- InSn3 (#187): r2SCAN ΔE_hull 186 meV/atom, E_coh 2.86 eV/atom, D(EF) 0.54 per eV per atom, unrenormalised electronic heat capacity coefficient 5.08 mJ/(mol K²), calculated density 7.29 g/cc, ΔEf with SOC 0.190 eV/atom
- ZrAgAuZn (F-43m): r2SCAN ΔE_hull 82 meV/atom, E_coh 3.68 eV/atom, D(EF) 0.34 per eV per atom, unrenormalised electronic heat capacity coefficient 3.20 mJ/(mol K²), calculated density 10.86 g/cc, ΔEf with SOC -0.338 eV/atom
- Sr2Au3As (Fmmm): r2SCAN ΔE_hull 36 meV/atom, E_coh 3.68 eV/atom, D(EF) 0.31 per eV per atom, unrenormalised electronic heat capacity coefficient 4.44 mJ/(mol K²), calculated density 9.25 g/cc, ΔEf with SOC -0.890 eV/atom
- Ca3Ga9Ge2 (#71): r2SCAN ΔE_hull 100 meV/atom, E_coh 3.17 eV/atom, D(EF) 0.33 per eV per atom, unrenormalised electronic heat capacity coefficient 11.1 mJ/(mol K²), calculated density 5.30 g/cc
- SrCo2GeP (#107): r2SCAN ΔE_hull 10 meV/atom, E_coh 4.30 eV/atom, D(EF) 0.45 per eV per atom, unrenormalised electronic heat capacity coefficient 5.25 mJ/(mol K²), calculated density 5.99 g/cc
- Ca3Ag7Zn2 (R-3m): r2SCAN ΔE_hull 17 meV/atom, E_coh 2.67 eV/atom, D(EF) 0.51 per eV per atom, unrenormalised electronic heat capacity coefficient 14.4 mJ/(mol K²), calculated density 6.75 g/cc
- VPd4Pt3 (#59): r2SCAN ΔE_hull 18 meV/atom, E_coh 5.02 eV/atom, D(EF) 1.00 per eV per atom, unrenormalised electronic heat capacity coefficient 18.80 mJ/(mol K²), calculated density 14.91 g/cc, ΔEf with SOC -0.252 eV/atom
- Ba2Ir3AgSn4 (P-4m2): r2SCAN ΔE_hull 55 meV/atom, E_coh 4.58 eV/atom, D(EF) 0.70 per eV per atom, unrenormalised electronic heat capacity coefficient 16.4 mJ/(mol K²), calculated density 9.90 g/cc, ΔEf with SOC -0.430 eV/atom
- Au2P2S6 (#12): r²SCAN+rVV10 ΔE_hull 38 meV/atom, E_coh 3.45 eV/atom, D(EF) 0.13 per eV per atom, unrenormalised electronic heat capacity coefficient 3.0 mJ/(mol K²), calculated density 4.97 g/cc, ΔEf with SOC -0.134 eV/atom
- Zr5Co (Cm): r2SCAN ΔE_hull 86 meV/atom, E_coh 5.55 eV/atom, D(EF) 1.11 per eV per atom, unrenormalised electronic heat capacity coefficient 15.66 mJ/(mol K²), calculated density 6.75 g/cc
- Sr6PdBi2 (#189): r²SCAN+rVV10 ΔE_hull 78 meV/atom, E_coh 3.08 eV/atom, D(EF) 0.40 per eV per atom, unrenormalised electronic heat capacity coefficient 8.55 mJ/(mol K²), calculated density 5.29 g/cc, ΔEf with SOC -0.707 eV/atom
- Ba4InNb3O12 (#229): r2SCAN ΔE_hull 67 meV/atom, E_coh 6.18 eV/atom, D(EF) 0.26 per eV per atom, unrenormalised electronic heat capacity coefficient 12.4 mJ/(mol K²), calculated density 6.67 g/cc
- MnPtAl (#194): r2SCAN ΔE_hull 0.0 meV/atom, E_coh 5.00 eV/atom, D(EF) 0.31 per eV per atom, unrenormalised electronic heat capacity coefficient 2.19 mJ/(mol K²), calculated density 10.3 g/cc, ΔEf with SOC -0.811 eV/atom
- SrPtSb (#187): r²SCAN+rVV10 ΔE_hull 12 meV/atom, E_coh 4.67 eV/atom, D(EF) 0.58 per eV per atom, unrenormalised electronic heat capacity coefficient 4.08 mJ/(mol K²), calculated density 8.40 g/cc, ΔEf with SOC -1.027 eV/atom
- MnZn3Ga (#15): r2SCAN ΔE_hull 75 meV/atom, E_coh 2.12 eV/atom, D(EF) 0.37 per eV per atom, unrenormalised electronic heat capacity coefficient 4.35 mJ/(mol K²), calculated density 7.35 g/cc
- Sc2Hf2Sn2N (#139): r2SCAN ΔE_hull 66 meV/atom, E_coh 5.55 eV/atom, D(EF) 0.66 per eV per atom, unrenormalised electronic heat capacity coefficient 10.85 mJ/(mol K²), calculated density 8.12 g/cc, ΔEf with SOC -0.964 eV/atom
- La2Ag5Al5 (#47): r2SCAN ΔE_hull 0.0 meV/atom, E_coh 3.74 eV/atom, D(EF) 0.32 per eV per atom, unrenormalised electronic heat capacity coefficient 8.9 mJ/(mol K²), calculated density 6.59 g/cc
- LaNiSi2 (R-3m): r2SCAN ΔE_hull 31 meV/atom, E_coh 5.28 eV/atom, D(EF) 0.38 per eV per atom, unrenormalised electronic heat capacity coefficient 3.56 mJ/(mol K²), calculated density 5.78 g/cc
- Co3Ni4Pt2 (C2/m): r2SCAN ΔE_hull 34 meV/atom, E_coh 4.97 eV/atom, D(EF) 0.86 per eV per atom, unrenormalised electronic heat capacity coefficient 18.36 mJ/(mol K²), calculated density 12.51 g/cc, ΔEf with SOC -0.062 eV/atom
- Ba2AuZrTe5 (#36): r²SCAN+rVV10 ΔE_hull 53 meV/atom, E_coh 4.23 eV/atom, D(EF) 0.39 per eV per atom, unrenormalised electronic heat capacity coefficient 8.19 mJ/(mol K²), calculated density 6.71 g/cc, ΔEf with SOC -1.259 eV/atom
- Sr2PdCu6Si (#166): r2SCAN ΔE_hull 94 meV/atom, E_coh 3.75 eV/atom, D(EF) 0.36 per eV per atom, unrenormalised electronic heat capacity coefficient 8.4 mJ/(mol K²), calculated density 6.18 g/cc
- Hf3NbZn4 (#123): r2SCAN ΔE_hull 71 meV/atom, E_coh 4.09 eV/atom, D(EF) 0.24 per eV per atom, unrenormalised electronic heat capacity coefficient 4.56 mJ/(mol K²), calculated density 10.71 g/cc, ΔEf with SOC -0.162 eV/atom
- Ti2Fe2CoRhGa2 (P-4m2): r2SCAN ΔE_hull 44 meV/atom, E_coh 4.79 eV/atom, D(EF) 0.06 per eV per atom, unrenormalised electronic heat capacity coefficient 1.04 mJ/(mol K²), calculated density 8.44 g/cc
- Sc3Ag2In (#123): r2SCAN ΔE_hull 19 meV/atom, E_coh 3.74 eV/atom, D(EF) 0.71 per eV per atom, unrenormalised electronic heat capacity coefficient 10.02 mJ/(mol K²), calculated density 6.20 g/cc